Computed values

According to r2SCAN with HSE06 band edges, a Zr vacancy (V_Zr) in antipolar orthorhombic ZrO2 (growth conditions giving the lowest defect formation energy) (remark: further charges may be stable) has a formation energy with Fermi level at valence band top (charge +2) of 4.44 eV, a formation energy with Fermi level at valence band top (charge +1) of 5.52 eV, a formation energy with Fermi level at valence band top (charge 0) of 6.78 eV, a formation energy with Fermi level at valence band top (charge -1) of 8.25 eV, a formation energy with Fermi level at valence band top (charge -2) of 10.22 eV and a formation energy with Fermi level at valence band top (charge -4) of 13.92 eV. At the TM level, Fe5Ni6Al (space group Immm) shows a magnetic moment of 1.33 μB/atom. According to r²SCAN, Fe3Co4Al (space group P4/mmm) has a magnetic moment of 1.87 μB/atom. At the r2SCAN+rVV10 level, the (110) facet of Ag2CdGeTeSe3 (space group Cm) (terminated by half a layer of Cd over Te, from the bulk band edges) shows a surface ionization energy of 5.04 eV. At the r2SCAN+U level, Ti3O5 (space group C2/m) (temperature: 300 K) shows a median speed (heat carriers along the worst direction) of 2.8 km/s and a median lifetime (heat carriers along the worst direction) of 9.8 ps. According to r²SCAN, HfRu2IrB (space group P4/mmm) has a volume of 13.8 Å³/atom. According to r2SCAN with HSE06 band edges, Fe incorporated on the Ga sublattice (Fe_Ga) in Ca6GaN5 (space group P63/mcm) (growth conditions giving the lowest defect formation energy) (remark: further charges may be stable) has a formation energy with Fermi level at valence band top (charge +2) of -1.66 eV and a formation energy with Fermi level at valence band top (charge +1) of -1.56 eV. At the PBEsol+DMFT level, LaRhBN (space group P4/nmm) shows a largest lasting moment of a d shell in the paramagnet of 0.025 μB, a largest instantaneous moment of a d shell of 1.222 μB and a mass enhancement of the quasiparticles of 1.024. According to r2SCAN+rVV10, Na2InNpSe4 (space group P2/m) has a states at the Fermi level per eV per atom of its element (In 5s) of 0.19, a states at the Fermi level per eV per atom of its element (In 5p) of 0.004, a states at the Fermi level per eV per atom of its element (Np 6d) of 0.12, a states at the Fermi level per eV per atom of its element (Np 5f) of 0.41 and a states at the Fermi level per eV per atom of its element (Se 4p) of 0.076. According to HSEsol, rock-salt CaTe (space group Fm-3m) has a lattice constant a of 6.319 Å. In the lab, CaTe (Fm-3m) shows a = 6.345 Å (rocksalt). At the r2SCAN with HSE06 band edges level, Na vacancy in NaPrO2 (space group I41/amd) (in the growth that favours it most) (remark: further charges may be stable) shows a formation energy with Fermi level at valence band top (charge +1) of 2.12 eV, a formation energy with Fermi level at valence band top (charge 0) of 1.99 eV and a formation energy with Fermi level at valence band top (charge -1) of 2.69 eV. According to r²SCAN, CaAu2InGa (space group P4/nmm) has a states at Fermi level with spin-orbit coupling of 0.40 per eV per atom. At the DFT-LDA level, orthorhombic LaInO3 (space group Pnma) shows a formation energy of -2.82 eV/atom. At the r²SCAN level, Ca3Rh2Ge3O12 (space group Ia-3d) shows a mean on site force constant (Ca) of 133 N/m, a mean on site force constant (Rh) of 489 N/m, a mean on site force constant (Ge) of 545 N/m and a mean on site force constant (O) of 244 N/m. According to r2SCAN shifted to the HSE06 gap with spin–orbit coupling, Ba2MgUO6 (space group Fm-3m) has an onset of direct absorption at 10 per μm of 5.01 eV, a direct absorption at 589 nm of 0.00 per μm and an efficiency of an ideal solar cell 0.5 μm thick by direct absorption of 0.4 %. At the r²SCAN level, PrFe2Si2 (space group I4/mmm) shows a site moments without 4f moments (Fe) of 2.68 μB and a site moments without 4f moments (Si) of -0.07 μB. According to r²SCAN, CuPt2Se4 (space group Fd-3m) has a plasma frequency of 3.18 eV, a rms Fermi velocity of 3.61 ×10⁵ m/s and a resistivity times mean free path of 19.0 ×10⁻¹⁶ Ω m². According to r²SCAN, NbCoNiB2 (space group I-4m2) has a unscreened plasma energy of free electrons of 5.39 eV, a least unscreened plasma energy over polarisations of 4.52 eV, a lowest plasmon of 21.32 eV, a plasmonic quality −ε1/ε2 at 633 nm of 0.20, a sunlight absorbed by an opaque piece of 39 % and a daylight through a 10 nm film of 23 %. According to HSE06+D3, AlSCl (space group P3m1) (under uniaxial strain of +1.5% in the [1-100] direction, other dimensions fixed) has a lowest optical phonon at the zone centre (negative if imaginary) of 80.57 cm⁻¹. According to r2SCAN+rVV10 shifted to the HSE06 gap, C14H8S4 (space group P-1) has an onset of direct absorption at 1 per μm of 2.81 eV, a calculated onset above band gap of 0.04 eV, an onset of direct absorption at 10 per μm of 3.35 eV, a direct absorption at 589 nm of 0.00 per μm and an efficiency of an ideal solar cell 0.5 μm thick by direct absorption of 6.8 %. At the r2SCAN+rVV10 with HSE06 band edges level, a Zn vacancy (V_Zn) in Zn3TeSe2 (space group Cc) (Wyckoff 4a (0.02, 0.24, 0.5), at the chemical potential limit that most favors the defect) shows a formation energy with Fermi level in mid gap of 0.98 eV. According to r²SCAN, Y3Pd20P6 (space group Fm-3m) has a bulk modulus of 165 GPa. According to r²SCAN, Sc6ZrIn5 (space group Immm) has a magnetisation of 0.11 T and a spin polarisation at Fermi level of 25 %. At the r2SCAN+SOC level, the (100) facet of FrNaH2 (space group P4/nmm) (18.0 Å slab) shows a surface electron affinity of 0.77 eV.